Simulation summary

According to r²SCAN, Ba₂MgB₂S₆ (space group C2/m, no. 12) has a m_e*[010] of 0.47 mₑ, a m_e* at 23° from the ab-plane normal of 1.0 mₑ and an electron effective mass along [101̄] of 1.6 mₑ.
At the r²SCAN level, Pb₂HgO₂(SO₄) (space group C2, no. 5) shows an electron effective mass at 9° from the a axis of 0.65 mₑ, a m_e* at 9° from the ab-plane normal of 1.2 mₑ and a m_e*[010] of 1.4 mₑ.
According to r2SCAN+rVV10, Cs₃CeU₂S₆ (space group C2/m, no. 12) has a m_e*[010] of 0.39 mₑ, an effective mass of electrons along the crystallographic a axis of 0.43 mₑ and an out-of-plane (⊥ ab) electron effective mass m* of 0.63 mₑ.
According to r2SCAN+U, Ba₂SrCr₂O₈ (space group P1, no. 1) has an electron m* at 10° relative to [11̄0] of 9.4 mₑ, an electron m* at 18° relative to [101̄] of 14 mₑ and an electron m* at 3° relative to [111] of 20 mₑ.
According to r2SCAN+U, ZnNiO(AsO₄) (space group Pnma, no. 62) has a m_e*[010] of 0.63 mₑ, an effective electron mass in the c direction of 0.87 mₑ and an effective mass of electrons along the crystallographic a axis of 1.0 mₑ.
According to r²SCAN, beryllium selenide (BeSe) (space group P4₂/mnm, no. 136) has a m_n* parallel to the (001) plane of 0.44 mₑ and an effective electron mass in the c direction of 0.51 mₑ.
At the r²SCAN level, layered perovskite lanthanum dititanate (space group P2₁, no. 4) shows an effective mass of electrons along the crystallographic a axis of 0.99 mₑ, a m_e*[010] of 3.0 mₑ and an out-of-plane (⊥ ab) electron effective mass m* of 12 mₑ.
According to r²SCAN, Ruddlesden–Popper K₃Cd₂F₇ has a m_n* parallel to the (001) plane of 0.51 mₑ and an effective electron mass in the c direction of 0.62 mₑ.
At the r2SCAN+U level, HgV2(P2O7)2 (space group P-1) shows a conduction-band effective mass 17° off the ac-plane normal of 1.1 mₑ, an electron effective mass at 20° from the a axis of 2.5 mₑ and a m_e* at 13° from the ab-plane normal of 4.0 mₑ.
At the r2SCAN+rVV10 level, C5H5N9O6 (space group P-1) shows an electron m* at 13° relative to [111] of 3.5 mₑ, an electron m* at 29° relative to [111̄] of 7.7 mₑ and an electron m* at 25° relative to [11̄0] of 8.6 mₑ.
At the r²SCAN level, SrZn2As2 (space group Pnma) shows a m_e*[010] of 0.12 mₑ, an effective mass of electrons along the crystallographic a axis of 0.85 mₑ and an effective electron mass in the c direction of 0.93 mₑ.
At the r²SCAN level, Ga₂SeO₆ (space group P4₂/mnm, no. 136) shows a m_n* parallel to the (001) plane of 0.28 mₑ and an effective electron mass in the c direction of 0.24 mₑ.
According to r2SCAN+rVV10, Gd2GeI2 (space group P-3m1) has a m_n* parallel to the (001) plane of 0.30 mₑ and an effective electron mass in the c direction of 1.4 mₑ.
At the r²SCAN level, Ag₂MnGeS₄ (space group Pna2₁, no. 33) shows a m_e*[010] of 0.28 mₑ, an effective electron mass in the c direction of 0.30 mₑ and an effective mass of electrons along the crystallographic a axis of 0.34 mₑ.
At the r2SCAN+U level, LiZn₂V₃O₈ (space group C2/c, no. 15) shows an electron m* at 4° relative to [101̄] of 2.4 mₑ, a m_e*[010] of 4.3 mₑ and an electron m* at 4° relative to [101] of 4.4 mₑ.
At the r2SCAN+rVV10 level, Cs2SnP2Se6 (space group P21/c) shows an electron mass 17° off the c-axis of 0.97 mₑ, a m_e*[010] of 1.3 mₑ and a conduction-band effective mass 17° off the bc-plane normal of 4.0 mₑ.